When Cd₂LaSbO₆ (No. 2) is calculated with r2SCAN, the total magnetic moment is 0.00 μB/formula unit.

When ScHf5N3 (C2/m) is calculated with r2SCAN, the net moment per formula unit is 0.00 μB.

When AlHo₃C₃ (No. 51) is calculated with r2SCAN (remark: 4f moments left out), the net moment per formula unit is 0.00 μB.

We ran r2SCAN+rVV10 on AgMnCl3 (R3c) and found that its magnetic moment is 0.00 μB per formula unit.